Simulation summary

Ba2CaCrO6 (Cmc21); r2SCAN+U; unit-cell volume: 780.0 Å³; number of formula units Z: 4
Ca2MnGeO5 (Cm); PBE+U; cell volume V: 759.2 Å³; number of atoms in the cell: 54
MgZnHf2O6 (R3); MACE-MPA-0 (machine-learned potential); unit cell volume (hexagonal axes): 355.6 Å³; number of formula units Z: 3; volume per atom: 11.85 Å³
KLi2Sb (Fm-3m); r2SCAN; unit cell volume (Z = 4): 373.6 Å³
GaP (P63/mmc); r2SCAN+rVV10; unit cell volume: 97.71 Å³; number of formula units Z: 2
Sc3Ir2Si4 (Pnma); r2SCAN; cell volume (36 atoms): 587.5 Å³
Cs2PtC18H18Br6 (P-3m1); r2SCAN+rVV10; volume of the conventional unit cell: 546.8 Å³; number of formula units Z: 1; volume per atom: 12.15 Å³
RhPdSi2 (P21/c); r2SCAN; conventional cell volume: 456.0 Å³; number of formula units Z: 8